KCdClBr2 [P21/m] (lattice fixed to that of RbCdClBr2) was studied in DFT (r2SCAN), where its lowest q = 0 optical phonon frequency ν_opt (minus sign if imaginary) equals 39.89 cm^-1, its average electronic part of the relative permittivity equals 2.978 and its long-wavelength refractive index n∞ averaged over polarisation directions equals 1.726.
Within DFT (r2SCAN), Sc4Au3In [R-3m] (at 1.5 GPa) is found to have a lowest q = 0 optical phonon frequency ν_opt (minus sign if imaginary) of 22.59 cm^-1.
Within MACE-MPA-0 (machine-learned potential), tetragonal SRO [I4/mcm] is found to have a lowest q = 0 optical phonon frequency ν_opt (minus sign if imaginary) of -67.03 cm^-1.
Ba4B2O6BrCl [P3m1] was studied in r2SCAN+D3(BJ)-ATM, where its lowest q = 0 optical phonon frequency ν_opt (minus sign if imaginary) equals 52.32 cm^-1, its average electronic part of the relative permittivity equals 3.029, its long-wavelength refractive index n∞ averaged over polarisation directions equals 1.740 and its signed birefringence (nε − nω) equals -0.049.